As measured, NiSi2 (Fm-3m) has a linear thermal expansion coefficient of 12.06 10⁻⁶/K and a standard entropy of 65.3 J/(mol K) (298 K). Calculations on CaF2-type nickel disilicide (NiSi2) with r2SCAN meta-GGA yield an αV/3 (300 K) of 9.895 ×10⁻⁶ K⁻¹, a heat-capacity-weighted average of the mode Grüneisen parameters at 300 K of 1.732, a Cp at 300 K of 65.28 J/(mol K) and an entropy at 298.15 K of 62.67 J/(mol K).
With r2SCAN meta-GGA, we obtain for tetragonal GaRh3Ca2Ge4 [P-4m2] a formation energy relative to the convex hull of 115 meV per atom, a cohesive energy of 4.53 eV/atom, a density of states at the Fermi level of 0.53 per eV per atom, a band value of the electronic specific heat coefficient of 12.5 mJ/(mol K²) and a ρ of 6.84 g/cm^3.
Calculations on tetragonal Ni2BaSb2 [I4/mmm] with r2SCAN meta-GGA yield a formation energy relative to the convex hull of 20 meV per atom, a cohesive energy of 3.87 eV/atom, a density of states at the Fermi level of 0.54 per eV per atom, a band value of the electronic specific heat coefficient of 6.40 mJ/(mol K²), a ρ of 7.21 g/cm^3 and a formation energy per atom including spin-orbit coupling of -0.579 eV/atom.
Calculations on Zr4RuRh [P4/mmm] with PBEsol+DMFT yield a coefficient of the T-linear term in the electronic heat capacity of 13.080 mJ/(mol K²).
With PBEsol+DMFT, we obtain for orthorhombic CrZrP [Pnma] a coefficient of the T-linear term in the electronic heat capacity of 27.285 mJ/(mol K²).
Calculations on trigonal Co2ZrAs2 [P-3m1] with PBEsol+DMFT yield a coefficient of the T-linear term in the electronic heat capacity of 17.520 mJ/(mol K²).
Calculations on monoclinic Ag2PdBa2 [C2/m] with r2SCAN meta-GGA yield a formation energy relative to the convex hull of 32 meV per atom, a cohesive energy of 3.16 eV/atom, a density of states at the Fermi level of 0.50 per eV per atom, a band value of the electronic specific heat coefficient of 5.90 mJ/(mol K²) and a ρ of 6.37 g/cm^3.
Calculations on tetragonal Pt3Ir [P4/mmm] with PET-OMAD-S (machine-learned potential) yield a lowest zone-center optical phonon frequency (negative if imaginary) of 82.70 cm⁻¹, an αV/3 (300 K) of 6.812 ×10⁻⁶ K⁻¹, a heat-capacity-weighted average of the mode Grüneisen parameters at 300 K of 2.150, a Cp at 300 K of 97.72 J/(mol K) and an entropy at 298.15 K of 154.52 J/(mol K).
Calculations on SrB2C2 [I4/mcm] with DFT (PBEsol) yield a lowest zone-center optical phonon frequency (negative if imaginary) of 143.5 cm⁻¹, an αV/3 (300 K) of 6.150 ×10⁻⁶ K⁻¹, a heat-capacity-weighted average of the mode Grüneisen parameters at 300 K of 1.027, a Cp at 300 K of 70.85 J/(mol K) and an entropy at 298.15 K of 63.90 J/(mol K).
With r2SCAN meta-GGA, we obtain for Pt5GaSb [P4/mmm] a formation energy relative to the convex hull of 8 meV per atom, a cohesive energy of 5.24 eV/atom, a density of states at the Fermi level of 0.15 per eV per atom, a band value of the electronic specific heat coefficient of 2.45 mJ/(mol K²), a ρ of 16.49 g/cm^3 and a formation energy per atom including spin-orbit coupling of -0.366 eV/atom.
Calculations on monoclinic Ti7Ga2O6 [C2/m] with r2SCAN meta-GGA yield a constant-volume heat capacity at 50 K of 28 J/(mol K), a constant-volume heat capacity at 100 K of 116 J/(mol K), a constant-volume heat capacity at 200 K of 243 J/(mol K), a constant-volume heat capacity at 298 K of 300 J/(mol K), a constant-volume heat capacity at 600 K of 352 J/(mol K) and a constant-volume heat capacity at 1000 K of 366 J/(mol K).
Calculations on monoclinic Cu2AuPd2 [C2/m] with PBEsol+DMFT yield a coefficient of the T-linear term in the electronic heat capacity of 3.195 mJ/(mol K²).
With r2SCAN meta-GGA, we obtain for monoclinic Mo2V6Ta [C2/m] a formation energy relative to the convex hull of 57 meV per atom, a cohesive energy of 5.31 eV/atom, a density of states at the Fermi level of 1.18 per eV per atom, a band value of the electronic specific heat coefficient of 25.02 mJ/(mol K²), a ρ of 8.72 g/cm^3 and a formation energy per atom including spin-orbit coupling of -0.061 eV/atom.
With r2SCAN meta-GGA, we obtain for triclinic AlGa2Zn6 [P-1] a formation energy relative to the convex hull of 55 meV per atom, a cohesive energy of 1.96 eV/atom, a density of states at the Fermi level of 0.28 per eV per atom, a band value of the electronic specific heat coefficient of 5.85 mJ/(mol K²) and a ρ of 6.75 g/cm^3.
With r2SCAN meta-GGA, we obtain for tetragonal Al3CuRh2 [P4/mmm] a formation energy relative to the convex hull of 32 meV per atom, a cohesive energy of 5.12 eV/atom, a density of states at the Fermi level of 0.22 per eV per atom, a band value of the electronic specific heat coefficient of 3.06 mJ/(mol K²) and a ρ of 7.39 g/cm^3.
With r2SCAN meta-GGA, we obtain for monoclinic Hf6CP2 [P2_1/c] a formation energy relative to the convex hull of 48 meV per atom, a cohesive energy of 6.80 eV/atom, a density of states at the Fermi level of 0.50 per eV per atom, a band value of the electronic specific heat coefficient of 10.62 mJ/(mol K²), a ρ of 12 g/cm^3 and a formation energy per atom including spin-orbit coupling of -0.967 eV/atom.
With r2SCAN meta-GGA, we obtain for wurtz-stannite CdLi2SiS4 a lattice vibrational entropy at 50 K of 22.4 J/(mol K), a lattice vibrational entropy at 100 K of 63.2 J/(mol K), a lattice vibrational entropy at 200 K of 141.6 J/(mol K), a lattice vibrational entropy at 298 K of 204.8 J/(mol K), a lattice vibrational entropy at 600 K of 332.0 J/(mol K) and a lattice vibrational entropy at 1000 K of 431.2 J/(mol K).
Calculations on rhombohedral AuPd4Mg2Te [R-3m] with r2SCAN meta-GGA yield a formation energy relative to the convex hull of 89 meV per atom, a cohesive energy of 3.69 eV/atom, a density of states at the Fermi level of 0.29 per eV per atom, a band value of the electronic specific heat coefficient of 5.44 mJ/(mol K²), a ρ of 9.92 g/cm^3 and a formation energy per atom including spin-orbit coupling of -0.497 eV/atom.
Calculations on BaMgSbF [P4/nmm] with r²SCAN+rVV10 yield a constant-volume heat capacity at 50 K of 33.2 J/(mol K), a constant-volume heat capacity at 100 K of 65.2 J/(mol K), a constant-volume heat capacity at 200 K of 88.0 J/(mol K), a constant-volume heat capacity at 298 K of 94.0 J/(mol K), a constant-volume heat capacity at 600 K of 98.4 J/(mol K) and a constant-volume heat capacity at 1000 K of 99.2 J/(mol K).
Calculations on tetragonal AuRu4Ti5 [P4/mmm] with r2SCAN meta-GGA yield a formation energy relative to the convex hull of 47 meV per atom, a cohesive energy of 5.92 eV/atom, a density of states at the Fermi level of 0.46 per eV per atom, a band value of the electronic specific heat coefficient of 10.9 mJ/(mol K²), a ρ of 9.33 g/cm^3 and a formation energy per atom including spin-orbit coupling of -0.725 eV/atom.
Calculations on tetragonal Cu8Ni4Sr [I4/mmm] with r2SCAN meta-GGA yield a formation energy relative to the convex hull of 53 meV per atom, a cohesive energy of 3.95 eV/atom, a density of states at the Fermi level of 0.52 per eV per atom, a band value of the electronic specific heat coefficient of 16.0 mJ/(mol K²) and a ρ of 8.23 g/cm^3.
Measurements on S (Fddd) find a standard entropy of 31.8 J/(mol K) (298 K, standard-state polymorph). With r²SCAN+rVV10, we obtain for trigonal S (sulfur) [P3_221] a lattice vibrational entropy at 50 K of 4.9 J/(mol K), a lattice vibrational entropy at 100 K of 11.9 J/(mol K), a lattice vibrational entropy at 200 K of 22.9 J/(mol K), a lattice vibrational entropy at 298 K of 31.1 J/(mol K), a lattice vibrational entropy at 600 K of 47.3 J/(mol K) and a lattice vibrational entropy at 1000 K of 59.7 J/(mol K).
Calculations on orthorhombic Pd2IrLa3 [Cmmm] with r2SCAN meta-GGA yield a formation energy relative to the convex hull of 81 meV per atom, a cohesive energy of 5.29 eV/atom, a density of states at the Fermi level of 0.54 per eV per atom, a band value of the electronic specific heat coefficient of 7.56 mJ/(mol K²), a ρ of 9.44 g/cm^3 and a formation energy per atom including spin-orbit coupling of -0.756 eV/atom.
Calculations on rhombohedral AuPt2B [R3m] with r2SCAN meta-GGA yield a formation energy relative to the convex hull of 100 meV per atom, a cohesive energy of 5.36 eV/atom, a density of states at the Fermi level of 0.28 per eV per atom, a band value of the electronic specific heat coefficient of 2.60 mJ/(mol K²), a ρ of 17.14 g/cm^3 and a formation energy per atom including spin-orbit coupling of -0.085 eV/atom.